Rh2SbO6 (P4_2/mnm, tetragonal) | DFT (r2SCAN) | shear modulus: 99.3 GPa | Young's modulus: 262 GPa | Poisson ratio: 0.32 | density: 7.19 g/cm³ | hydrostatic bulk modulus: 239 GPa | universal anisotropy index: 3.0